Computed values

Q: What does HSE06 hybrid DFT give for a neutral silver vacancy (site 3 of 3) in Ag$_{5}$Al intermetallic [Cmmm] (36 atoms/cell)?
A: The electronic DOS in a window of about ±0.4 eV centered on the Fermi energy is 0.260 states/eV per atom.

Q: What does r2SCAN meta-GGA give for tungsten incorporated on the titanium sublattice (site 1 of 2) in Ni3Ti-type Pt$_{3}$Ti (site fraction 1/8)?
A: The electronic DOS in a window of about ±0.4 eV centered on the Fermi energy is 0.562 states/eV per atom.

Task: estimate the optB88-vdW result for a neutral Ba interstitial in BaPtGa [P213] (24-atom cell).
Answer: electronic DOS in a window of about ±0.4 eV centered on the Fermi energy 0.511 states/eV per atom

Q: What does r2SCAN meta-GGA give for ScPtPdCd intermetallic [I$\bar{4}$m2]?
A: The electronic DOS in a window of about ±0.4 eV centered on the Fermi energy is 0.465 states/eV per atom.

Task: estimate the r2SCAN meta-GGA result for CaCu$_{2}$Al$_{2}$ intermetallic [I4/mmm].
Answer: electronic DOS in a window of about ±0.4 eV centered on the Fermi energy 0.464 states/eV per atom

Q: What does r2SCAN meta-GGA give for sodium incorporated on the lithium sublattice in lithium iridium fluoride LiIrF$_{6}$ [R$\bar{3}$] (site fraction 1/4) (remark: doubtful: the run may have ended in a false, metastable or unconverged electronic or spin state)?
A: The electronic DOS in a window of about ±0.4 eV centered on the Fermi energy is 0.343 states/eV per atom and the degree of spin polarisation around E$_{F}$ is -97.80 %.

Q: What does r2SCAN meta-GGA give for UPt2In [I4/mmm] (+2% biaxial strain in the (001) plane)?
A: The electronic DOS in a window of about ±0.4 eV centered on the Fermi energy is 0.921 states/eV per atom, the largest local spin magnetic moment μ$_{spin}$ is 2.219 Bohr magnetons, the E$_{strained}$ − E$_{unstrained}$ is 7.635 meV/atom and the mean in-plane stress σ$_{∥}$ (positive = tensile) is 3.064 GPa.

Q: What does HSE06 hybrid DFT give for tin incorporated on the indium sublattice in Hf$_{5}$NbIn$_{2}$ intermetallic [C2/m] (site fraction 1/8)?
A: The electronic DOS in a window of about ±0.4 eV centered on the Fermi energy is 0.581 states/eV per atom.

Task: estimate the r2SCAN meta-GGA result for Al$_{2}$As$_{3}$In$_{6}$N$_{5}$ [Cm].
Answer: electronic DOS in a window of about ±0.4 eV centered on the Fermi energy 0.081 states/eV per atom

Q: What does DFT (PBEsol) give for cobalt incorporated on the ruthenium sublattice (site 1 of 2) in calcium ruthenium oxide Ca$_{2}$Ru$_{2}$O$_{7}$ [Imma] (site fraction 1/8)?
A: The electronic DOS in a window of about ±0.4 eV centered on the Fermi energy is 0.548 states/eV per atom, the degree of spin polarisation around E$_{F}$ is -7.18 % and the largest local spin magnetic moment μ$_{spin}$ is 1.162 Bohr magnetons.

Task: estimate the HSE06 hybrid DFT result for a neutral platinum vacancy in Nb$_{2}$PtGa$_{3}$ intermetallic [P6$_{3}$/mmc] (36 atoms/cell).
Answer: electronic DOS in a window of about ±0.4 eV centered on the Fermi energy 0.301 states/eV per atom

Task: estimate the r²SCAN+D3(BJ) result for Cl substituting for Se (site 1 of 4) in TaSe2 [P-6m2] (1 in 24).
Answer: electronic DOS in a window of about ±0.4 eV centered on the Fermi energy 0.619 states/eV per atom